DFT results

Crystal; Symmetry; Case; Functional; Result
hexagonal gallium nitride; -; C-Ca pair (C_Ga–Ca_Ga); DFT (r2SCAN); ΔE relative to the closest pair (lowest found, q = 0, d = 4.5 Å) 1.22 eV
B4 zinc oxide; -; Na-Na pair (Na_Zn–Na_Zn); DFT (r2SCAN); ΔE relative to the closest pair (lowest found, q = -2, d = 4.56 Å) -0.26 eV
monoclinic hafnium oxide; P2_1/c, #14; F-In pair (F_O–In_Hf); DFT (r2SCAN); "ΔE relative to the closest pair (lowest found, q = 0, d = 4.87 Å) 0.36 eV; ΔE relative to the closest pair (lowest found, q = 0, d = 4.98 Å) 0.36 eV"